DFT results

r2SCAN run on ZrTaMn2Ir2Al2 (P-4m2) finished: absorption of a small sphere in water (400 to 700 nm) = 11 μm²/μm³, absorption of a small sphere in water (700 to 1350 nm) = 5.0 μm²/μm³
r2SCAN run on silver gold telluride (AgAuTe) (F-43m) finished: absorption of a small sphere in water (400 to 700 nm) = 9.1 μm²/μm³, absorption of a small sphere in water (700 to 1350 nm) = 6.7 μm²/μm³
r2SCAN run on RuRh4Pd (P4/mmm) finished: absorption of a small sphere in water (400 to 700 nm) = 6.6 μm²/μm³, absorption of a small sphere in water (700 to 1350 nm) = 1.4 μm²/μm³
r2SCAN run on Ca2AgZn16 intermetallic (R3m) finished: absorption of a small sphere in water (400 to 700 nm) = 11 μm²/μm³, absorption of a small sphere in water (700 to 1350 nm) = 3.4 μm²/μm³
r2SCAN run on yttrium hafnium phosphide (Y4HfP5) (I4/mmm) finished: absorption of a small sphere in water (400 to 700 nm) = 12 μm²/μm³, absorption of a small sphere in water (700 to 1350 nm) = 6.2 μm²/μm³
r2SCAN run on YCuSn (P63/mmc) finished: absorption of a small sphere in water (400 to 700 nm) = 20 μm²/μm³, absorption of a small sphere in water (700 to 1350 nm) = 4.4 μm²/μm³
r2SCAN run on magnesium nickel arsenide (MgNi2As) (Cmcm) finished: absorption of a small sphere in water (400 to 700 nm) = 19 μm²/μm³, absorption of a small sphere in water (700 to 1350 nm) = 5.7 μm²/μm³
r2SCAN run on Sr2RhC2 (P-3m1) finished: absorption of a small sphere in water (400 to 700 nm) = 19 μm²/μm³, absorption of a small sphere in water (700 to 1350 nm) = 10 μm²/μm³
r2SCAN run on Mn2C (P-31m) finished: absorption of a small sphere in water (400 to 700 nm) = 15 μm²/μm³, absorption of a small sphere in water (700 to 1350 nm) = 5.8 μm²/μm³
r2SCAN run on lanthanum palladium platinum antimonide (La2PdPt4Sb3) (P-4m2) finished: absorption of a small sphere in water (400 to 700 nm) = 16 μm²/μm³, absorption of a small sphere in water (700 to 1350 nm) = 6.9 μm²/μm³
r2SCAN run on lanthanum zinc germanide (La3Zn4Ge4) (C2/m) finished: absorption of a small sphere in water (400 to 700 nm) = 12 μm²/μm³, absorption of a small sphere in water (700 to 1350 nm) = 4.7 μm²/μm³
r2SCAN run on copper zinc aluminum selenide (Cu2ZnAlSe4) (I-42m) finished: absorption of a small sphere in water (400 to 700 nm) = 2.1 μm²/μm³, absorption of a small sphere in water (700 to 1350 nm) = 18 μm²/μm³
r2SCAN run on zirconium copper oxide (Zr3CuO) (Cmcm) finished: absorption of a small sphere in water (400 to 700 nm) = 17 μm²/μm³, absorption of a small sphere in water (700 to 1350 nm) = 4.8 μm²/μm³
r2SCAN run on lanthanum magnesium phosphide (La6Mg23P) (Fm-3m) finished: absorption of a small sphere in water (400 to 700 nm) = 19 μm²/μm³, absorption of a small sphere in water (700 to 1350 nm) = 3.8 μm²/μm³
r2SCAN run on HfZr2NiIr2Ga3 (Amm2) finished: absorption of a small sphere in water (400 to 700 nm) = 10 μm²/μm³, absorption of a small sphere in water (700 to 1350 nm) = 3.4 μm²/μm³
r2SCAN run on vanadium iridium boride (VIrB3) (Cmcm) finished: absorption of a small sphere in water (400 to 700 nm) = 11 μm²/μm³, absorption of a small sphere in water (700 to 1350 nm) = 4.3 μm²/μm³